Simulation summary

Crystal & Space group & System & Functional & Remark & Result & lab value \\
\hline
Li₅NBr₂ & No. 71 & - & r2SCAN+D4 & - & lowest zone-center optical phonon frequency (negative if imaginary) 83.54 cm^-1; direction-averaged optical dielectric constant 3.466; long-wavelength refractive index n∞ averaged over polarisation directions 1.862 & - \\
Re₂MgBa₂N₆ & No. 166 & - & r2SCAN & - & effective mass of electrons 0.98 m0 & - \\
U₃CdCs₂O₁₂ & No. 166 & - & r2SCAN & - & U magnetic moment 0.05 Bohr magnetons & - \\
AlTi₂ & No. 194 & - & vdW-DF3-opt2 & - & formation enthalpy -0.32 eV/atom & - \\
Ni5SnSe2 & I4/mmm & - & PBEsol & - & rigidity modulus 34 GPa; Young's modulus (Y) 84 GPa & - \\
neighborite (sodium magnesium fluoride) & - & - & a fit to the RPA's screening (on r2SCAN's bands) & - & screening parameter μ 1.48 Å⁻¹ & - \\
BaAg2(CO3)2 & P-3 & - & r2SCAN+rVV10 & - & in-plane (ab) hole effective mass 3.6 m0; mh* along c 30 m0 & - \\
SnMgAg₂Se₄ & No. 121 & mobile holes (h⁺) & r2SCAN + SOC & The undoped crystal's own electrons and holes change the coefficient by 10 μV/K or more up to 10¹⁸ per cm³ at 600 K and up to 10¹⁹ at 900 K, and the second set's often at heavier doping and lower temperature too. Those values, of which some even have their sign reversed, hang on the gap, and on giving electrons and holes the same relaxation time. r2SCAN usually makes a gap too narrow. HSE06 gives these bands a gap of 0.97 eV & peak τ-scaled power factor σS²/τ at 300 K under the constraint abs(S) ≥ 100 μV K⁻¹ 11 ×10¹⁰ W/(m K² s) & - \\
Sr2YPaN4 & P2/m & - & r2SCAN & - & electric field gradient Vzz at Y 6.27 ×10²¹ V/m²; Y quadrupolar asymmetry parameter ηQ 0.64; electric field gradient Vzz at Pa 38.3 ×10²¹ V/m²; Pa quadrupolar asymmetry parameter ηQ 0.05 & - \\
NaPF6 & Fm-3m & - & r2SCAN & - & E_hull 8 meV per atom; E_coh 4.17 eV/atom; crystallographic density Dx 2.39 g/cm^3 & density 2.369 g/cm³ (298 K) \\
CrSiTe3 & R-3 & - & rVV10 & - & lowest zone-center optical phonon frequency (negative if imaginary) 76.64 cm^-1 & - \\
Bi₂I₄O₁₃ & No. 19 & - & HSE06 & - & formation enthalpy -0.47 eV/atom & - \\